CsInI4 (I4_1, no. 80) / DFT (PBE) / magnetic moment: 0.00 μB/formula unit
YHgHf2N2 (P6_3/mmc, no. 194) / DFT (r2SCAN) / magnetic moment: 0.00 μB/formula unit